DFT results

DFT (r2SCAN) predicts that MgPdGa (space group P-6m2) has an optical dielectric constant (real part, 633 nm) of -11 and an imaginary dielectric function ε_2(633 nm) of 22.

DFT (r2SCAN) predicts that VPd3S4 (space group P-43m, cubic) has an optical dielectric constant (real part, 633 nm) of 2.8 and an imaginary dielectric function ε_2(633 nm) of 7.6.

DFT (r2SCAN) predicts that CuNiV2 (space group P4/mmm, tetragonal) has an optical dielectric constant (real part, 633 nm) of -1.7 and an imaginary dielectric function ε_2(633 nm) of 22.

DFT (r2SCAN) gives Ir4Sc3Y (space group P4/mmm, tetragonal) an optical dielectric constant (real part, 633 nm) of -9.3 and an imaginary dielectric function ε_2(633 nm) of 11.

DFT (r2SCAN) gives Ba2Pt4In3Sn (space group P-4m2) an optical dielectric constant (real part, 633 nm) of -9.8 and an imaginary dielectric function ε_2(633 nm) of 15.

DFT (r2SCAN) gives SnNb2Ta (space group P42/mmc, tetragonal) an optical dielectric constant (real part, 633 nm) of 1.9 and an imaginary dielectric function ε_2(633 nm) of 25.

DFT (r2SCAN) predicts that IrRh3La2Ge4 (space group P-4m2, tetragonal) has an optical dielectric constant (real part, 633 nm) of 3.1 and an imaginary dielectric function ε_2(633 nm) of 16.

DFT (r2SCAN) predicts that Sn4AuPd (space group P21/c, monoclinic) has an optical dielectric constant (real part, 633 nm) of -14 and an imaginary dielectric function ε_2(633 nm) of 32.